{"formula": "SrMnO3", "sg": "Pm-3m", "xc": "r2SCAN+U", "cell volume V (5 atoms) [Å³]": 54.80, "volume per atom [Å³]": 10.96}
{"formula": "SnSi7C2", "sg": "Cm", "xc": "GFN1-xTB (tight binding)", "cell volume V (20 atoms) [Å³]": 358.9}
{"formula": "Ba3Cl4F4Sr", "sg": "#99", "xc": "r²SCAN", "cell volume V (12 atoms) [Å³]": 270.4}
{"formula": "Mg3ZnO4", "sg": "R3m", "xc": "MACE-MPA-0 (machine-learned potential)", "cell volume V (hexagonal axes) [Å³]": 473.8, "number of atoms in the cell": 48}
{"formula": "Ga5InP5Sb", "sg": "#156", "xc": "PBEsol", "cell volume V [Å³]": 267.2, "number of formula units Z": 1}
{"formula": "SrRh6Sn3Bi", "sg": "P-6m2", "xc": "r²SCAN", "cell volume V (Z = 1) [Å³]": 208.7}
{"formula": "CuSSb", "sg": "#62", "xc": "SevenNet-0 (machine-learned potential)", "cell volume V (12 atoms) [Å³]": 273.8}
{"formula": "ordered GaSe0.75S0.25", "sg": "#156", "xc": "PBE+D3(BJ)", "cell volume V [Å³]": 189.0, "number of atoms in the cell": 8, "volume per atom [Å³]": 23.62}
{"formula": "N3Y2Zr", "sg": "#71", "xc": "r²SCAN", "cell volume V (12 atoms) [Å³]": 163.2}
{"formula": "CuO3Sc", "sg": "#62", "xc": "r²SCAN", "cell volume V [Å³]": 195.2, "number of formula units Z": 4}
{"formula": "Ca3NF3", "sg": "Pm-3m", "xc": "r2SCAN+D3(BJ)", "cell volume V (7 atoms) [Å³]": 108.5, "volume per atom [Å³]": 15.50}
{"formula": "Cu2HgSnTe4", "sg": "#121", "xc": "r²SCAN", "cell volume V [Å³]": 484.6, "number of atoms in the cell": 16}
{"formula": "Ge16Ni47V", "sg": "#139", "xc": "PBEsol", "cell volume V [Å³]": 1409, "number of formula units Z": 2}
{"formula": "η-AuSn4", "sg": "#68", "xc": "PET-OMat-S (machine-learned potential)", "cell volume V (Z = 4) [Å³]": 528.7}
{"formula": "BIn2Ir2", "sg": "#71", "xc": "MACE-MPA-0 (machine-learned potential)", "cell volume V [Å³]": 161.9, "number of formula units Z": 2}
{"formula": "Ta2WVC4", "sg": "Amm2", "xc": "BEEF-vdW", "cell volume V [Å³]": 173.6, "number of formula units Z": 2, "volume per atom [Å³]": 10.85}
{"formula": "MgTiAuPt", "sg": "F-43m", "xc": "r²SCAN", "cell volume V (16 atoms) [Å³]": 261.6, "volume per atom [Å³]": 16.35}
{"formula": "ordered Sn0.875Ge0.125", "sg": "#8", "xc": "HSE06", "cell volume V [Å³]": 536.5, "number of atoms in the cell": 16, "volume per atom [Å³]": 33.53}
{"formula": "Ca3WInAs5", "sg": "P-1", "xc": "r²SCAN", "cell volume V [Å³]": 530.6, "number of atoms in the cell": 20}
{"formula": "AlIn3NP3", "sg": "#38", "xc": "PBEsol", "cell volume V [Å³]": 337.7, "number of formula units Z": 2}
{"formula": "Mn2Na3S6U", "sg": "#12", "xc": "r²SCAN", "cell volume V [Å³]": 490.8, "number of formula units Z": 2, "volume per atom [Å³]": 20.45}
{"formula": "BrI2", "sg": "#5", "xc": "LDA", "cell volume V [Å³]": 429.1, "number of atoms in the cell": 12}
{"formula": "AsGaOSr", "sg": "#186", "xc": "r²SCAN", "cell volume V [Å³]": 165.9, "number of formula units Z": 2, "volume per atom [Å³]": 20.74}
{"formula": "AlH4Th2", "sg": "#140", "xc": "r2SCAN+SOC", "cell volume V (Z = 4) [Å³]": 378.8}